Simulation summary

Calculations on Pr3Ni2B2N3 (I4/mmm) with r2SCAN (remark: 4f moments left out) yield a total spin moment of 0.00 μB/formula unit. Calculations on Y₄Ag₃ (I4/mmm) with r2SCAN yield a total spin moment of 2.41 μB/formula unit. Calculations on CsAc₃SbAsTe₂ (P2/m) with r²SCAN+rVV10 yield a total spin moment of 0.00 μB/formula unit. Calculations on Cr3Al4 (I4/mmm) with MVS (remark: other calculations of this phase find no net moment) yield a total spin moment of 2.08 μB/formula unit. Calculations on AlVO2Se2 (P-6m2) with LDA+U (remark: another spin order may be lower) yield a total spin moment of 1.11 μB/formula unit. Calculations on La₂NiVO₆ (R3̄) with HSE06 (remark: not the ground state) yield a total spin moment of 3.0 μB/formula unit. With r2SCAN, we obtain for Mn₆GaO₈ (R3̄m) (remark: another spin order may be lower) a total spin moment of 25.94 μB/formula unit. With r²SCAN+rVV10, we obtain for TlCl2 (P4/nbm) a total spin moment of 0.00 μB/formula unit. With r²SCAN+U, we obtain for huntite-type TbFe₃(BO₃)₄ (remark: 4f moments left out) a total spin moment of 0.00 μB/formula unit. Calculations on BeTa₁₂Mo₁₁O₄₈ (Fmm2) with r²SCAN+U (remark: the magnetic order is undecided) yield a total spin moment of 2.00 μB/formula unit. With r2SCAN, we obtain for scheelite-type BaMoO₄ a total spin moment of 0.00 μB/formula unit. With HSE06, we obtain for MgIn2P12N22 (C2/m) a total spin moment of 0.00 μB/formula unit. With r²SCAN+rVV10, we obtain for Nb₅Se₈ (C2/m) a total spin moment of 0.00 μB/formula unit. With r2SCAN, we obtain for InSn₂F₅ (P1̄) a total spin moment of 0.00 μB/formula unit. Calculations on Ir₃Co₄ (Imm2) with HSE06 (remark: not the ground state) yield a total spin moment of 9.38 μB/formula unit. Calculations on Zr₂Mo₃B₁₄ (P6̄m2) with r2SCAN yield a total spin moment of 0.00 μB/formula unit.